Computed values

- C15 V2Hf: AM05 magnetic moment per formula unit 0.00 μB
- CoFe2 in P4/mmm, no. 123: r²SCAN magnetic moment per formula unit 7.25 μB
- Fr2MnI2Cl4 in I4/mmm: HSE (remark: another spin order may be lower) magnetic moment per formula unit 3.00 μB
- SnGe2 in P-3m1, no. 164: r²SCAN magnetic moment per formula unit 0.00 μB
- Mg2Sb2Te5 in P-3m1, no. 164: r²SCAN magnetic moment per formula unit 0.00 μB
- Sc2SnN in P63/mmc: r²SCAN magnetic moment per formula unit 0.00 μB
- Mg5Si2O8F2 in P21/c: r²SCAN+rVV10 magnetic moment per formula unit 0.00 μB
- Ga2Ti2N in P-3m1, no. 164: r²SCAN magnetic moment per formula unit 0.00 μB
- Ir6La4O19 in I23, no. 197: r²SCAN (remark: the magnetic order is undecided) magnetic moment per formula unit 0.00 μB
- AgTiO2 in Pmmn: r²SCAN+U magnetic moment per formula unit 0.02 μB
- Li2O in I4_1/amd, no. 141: r²SCAN magnetic moment per formula unit 0.00 μB
- Gd3Si2O8Br in Ima2, no. 46: r²SCAN magnetic moment per formula unit 0.00 μB
- CoAcSbO6 in C2, no. 5: r²SCAN+U magnetic moment per formula unit 0.00 μB
- Cd27Te19Se8 in F-43m: r²SCAN+rVV10 magnetic moment per formula unit 0.00 μB
- SnV2PbO6 in Fm-3m, no. 225: r²SCAN+rVV10 (remark: another spin order may be lower) magnetic moment per formula unit 2.0 μB
- ReLuK2H6 in Fm-3m, no. 225: r²SCAN+rVV10 magnetic moment per formula unit 0.00 μB
- NbLa3S5 in C2/m, no. 12: r²SCAN+rVV10 (remark: the magnetic order is undecided) magnetic moment per formula unit 0.25 μB
- MnIr2 in Pnma: r²SCAN magnetic moment per formula unit 0.00 μB
- Mg2Na3KSi2S8 in P422, no. 89: r²SCAN+rVV10 magnetic moment per formula unit 0.00 μB
- CrYTeO6 in P-31c, no. 163: r²SCAN (remark: other calculations of this phase find no net moment) magnetic moment per formula unit 3.01 μB
- Fe2Se3 in Cmc21: r²SCAN magnetic moment per formula unit 0.00 μB
- Gd2PtAl6Si4 in R-3m: r²SCAN (remark: the magnetic order is undecided) magnetic moment per formula unit 14.29 μB
- GaInMo2O8 in Imm2, no. 44: rVV10 (remark: another spin order may be lower) magnetic moment per formula unit 1.97 μB
- Cu4NiHo in Cmmm, no. 65: r²SCAN (remark: 4f moments left out) magnetic moment per formula unit 0.00 μB